Q: What does r2SCAN give for F13Hf2Na5 (C2/m)?
A: The unit-cell volume (Z = 2) is 524.4 Å³.

Q: What does r2SCAN give for Mo9NbW2 (Immm)?
A: The unit-cell volume (Z = 2) is 380.5 Å³.

Task: estimate the PBE result for Pd2GeSi (Pmn21).
Answer: unit-cell volume 126.5 Å³ and number of atoms in the cell 8

Task: estimate the r2SCAN+rVV10 result for AlCr2N3 (P-3m1).
Answer: unit-cell volume 51.78 Å³ and number of atoms in the cell 6

Q: What does r2SCAN+rVV10 give for Al2ILa2 (P63/mmc)?
A: The unit-cell volume (Z = 2) is 293.6 Å³ and the volume per atom is 29.36 Å³.

Q: What does PET-MAD-S 1.6 (machine-learned potential) give for Au8Bi2Sb (C2/m)?
A: The unit-cell volume is 469.2 Å³, the number of formula units Z is 2 and the volume per atom is 21.33 Å³.

Task: estimate the PBEsol result for Cl7RbSc2 (Cmmm).
Answer: unit-cell volume 513.2 Å³ and number of formula units Z 2

Q: What does r2SCAN give for AgLuO (P4/nmm)?
A: The unit-cell volume is 104.2 Å³ and the number of atoms in the cell is 6.

Task: estimate the PBEsol result for B6Co21Mn2 (Fm-3m).
Answer: unit-cell volume (116 atoms) 1083 Å³

Q: What does PET-OMat-S+D3(BJ) (machine-learned potential) give for AlGaN3Sc (Imm2)?
A: The unit-cell volume (Z = 2) is 116.9 Å³.

Q: What does r2SCAN+rVV10 give for CrF2O2 (Fmm2)?
A: The unit-cell volume is 278.8 Å³ and the number of formula units Z is 4.

Task: estimate the PBE result for FeMnO2 (I41/amd).
Answer: unit-cell volume 167.6 Å³ and number of formula units Z 4

Task: estimate the r2SCAN+rVV10 result for As2CsPt2 (I4/mmm).
Answer: unit-cell volume 254.3 Å³, number of formula units Z 2 and volume per atom 25.43 Å³

Q: What does r2SCAN give for Cu2Li4S8TaV (P-4m2)?
A: The unit-cell volume is 390.1 Å³ and the number of atoms in the cell is 16.

Task: estimate the PBEsol result for NbTiC (Pmmn).
Answer: unit-cell volume 79.46 Å³, number of atoms in the cell 6 and volume per atom 13.24 Å³

Q: What does r2SCAN+rVV10 give for Ni2Sb2Te5 (C2/m)?
A: The unit-cell volume (Z = 4) is 928.8 Å³ and the volume per atom is 25.80 Å³.

Q: What does r2SCAN-L give for CuTiSn (P63mc)?
A: The unit-cell volume (6 atoms) is 102.0 Å³.

Q: What does r2SCANh give for Bi5Nb2O54Ta15Ti2 (P1)?
A: The unit-cell volume is 999.2 Å³ and the number of formula units Z is 1.

Q: What does BEEF-vdW give for MgSnTe2 (R-3m)?
A: The unit-cell volume (hexagonal axes, 24 atoms) is 736.2 Å³.

Task: estimate the PBEsol result for Ga4ScTa2 (I4/mmm).
Answer: unit-cell volume 236.2 Å³, number of formula units Z 2 and volume per atom 16.87 Å³

Q: What does PET-MAD-S 1.6 (machine-learned potential) give for H3PbZr (Cmcm)?
A: The unit-cell volume is 266.4 Å³ and the number of formula units Z is 4.

Task: estimate the vdW-DF-C09 result for Bi3Cu3Sn2 (Pmm2) (remark: doubtful: it relaxed to a cell whose proportions differ from the given one's by over 8%).
Answer: unit-cell volume (Z = 1) 183.4 Å³

Task: estimate the r2SCAN+rVV10 result for SiB6As (P-1).
Answer: unit-cell volume (32 atoms) 344.3 Å³

Task: estimate the r2SCAN result for Mn2O4V (Imma).
Answer: unit-cell volume 307.7 Å³, number of formula units Z 4 and volume per atom 10.99 Å³